orthorhombic Cs4KClI4 in Immm, #71 was studied in hybrid DFT (HSE06) (remark: doubtful: the cell and its end members may not have kept one structure), where its energy of mixing ΔE_mix (reference states: Cs5ClI4 and K5ClI4, both in space group Immm) equals 6.206 meV per atom.
A random alloy of Zr0.95Ce0.05O2 in P21/c was studied in DFT (r2SCAN), where its average volume per atom equals 11.9 Å3/atom.